Simulation summary

| Formula | Space group | Functional | Remark | Net magnetic moment [μB per formula unit] |
|---|---|---|---|---|
| Pa6CBr15 | Im-3m | r2SCAN+rVV10 | - | 3.00 |
| NdRu2BeC | Cmcm | r2SCAN | 4f moments left out | 0.00 |
| Sr2SbVO6 | P4/mmm | PBE+U | another spin order may be lower | 1.88 |
| Ba3InN3 | P21/m | r2SCAN | - | 0.00 |
| MnFe3Si4 | R3 | PBEsol | doubtful: the smearing may have much effect on the result | 0.90 |
| CrVCl4 | P2/m | r2SCAN+U | - | 0.00 |
| Ca16Sn15O46(CO2) | P-1 | r2SCANh | - | 0.00 |
| In2Sn2S5 | C2/m | r2SCAN+rVV10 | - | 0.00 |
| MgHfCdB3 | P-3m1 | r2SCAN | - | 0.00 |
| Fe2CoAs2P4 | Pbca | r2SCAN | - | 0.00 |
| TaNb4MoSn2 | P-4m2 | r2SCAN+rVV10 | - | 0.00 |
| Rb2AgRuF6 | Fm-3m | r2SCAN+SOC | another spin order may be lower | 0.99 |
| Fe2Co2Al7 | C2/m | r2SCAN | - | 5.05 |
| MgNi3H | Pm-3m | r2SCAN | - | 0.78 |
| Zn3SiP2Se2 | P-4m2 | r2SCAN+rVV10 | - | 0.00 |
| CsK(SH)(SeH) | P21/m | r2SCAN+rVV10 | - | 0.00 |
| EuTa2O6 | Pnma | r2SCAN | - | 0.00 |
| Cs5TlSc2(BO3)4 | P-3m1 | r2SCAN | - | 0.00 |
| ZnCr2N3 | Immm | r2SCAN | - | 0.00 |
| LuNi2Al3 | P6/mmm | PBE | - | 0.00 |
| ScRh2As2 | I4/mmm | r2SCAN | - | 0.00 |
| Ta2MoSeS5 | Cm | r2SCAN+rVV10 | - | 0.00 |
| V2AgAl | I4/mmm | r2SCAN | - | 0.00 |
| FeAs | P63/mmc | LDA | not the ground state | 0.00 |
| Rb4InHf3SbO12 | P3m1 | r2SCAN | - | 0.00 |
| Y4C3 | I-43d | r2SCAN+rVV10 | - | 0.00 |
| FeCoPd2 | I4/mmm | HSE06 | - | 6.26 |
| LaYV2O6 | Pmn21 | PBEsol | another spin order may be lower | 4.0 |
| TlRuBrCl6 | P1 | r2SCAN+rVV10 | - | 0.00 |
| MnCu5Ge2 | P4/mmm | r2SCAN | - | 0.00 |
| Co3Pt6Cu2Ni | C2/m | rVV10 | another spin order may be lower | 7.44 |
| Mn3Ge | Pm-3m | r2SCAN | other calculations of this phase find no net moment | 9.38 |